{"formula": "CsMgTiBr6", "sg": "C2", "xc": "r²SCAN+U+rVV10", "cell volume per atom [A^3/atom]": 35.9}
{"formula": "cesium vanadium selenide (CsV3Se3)", "sg": "P21/m", "xc": "r²SCAN+D4", "density [g/cc]": 4.92, "formation energy ΔEcp relative to the most competing phases [meV/atom]": 11, "density of states at the Fermi energy [per eV per atom]": 0.33}